[DFT (PBEsol)] TiO2 in I4/m: conventional cell volume = 283.1 Å³, number of formula units Z = 8, volume per atom = 11.80 Å³
[hybrid DFT (HSE06)] SnCa₂O₄ in Pbam, orthorhombic: conventional cell volume = 182.1 Å³, number of formula units Z = 2
[HSE06+D3] CdYCsSe₃ in Cmcm, orthorhombic: conventional cell volume = 713.3 Å³, number of formula units Z = 4, volume per atom = 29.72 Å³
[DFT (PBE)] Ho3Fe2Ni in P-3m1: conventional cell volume (Z = 1) = 115.1 Å³, volume per atom = 19.18 Å³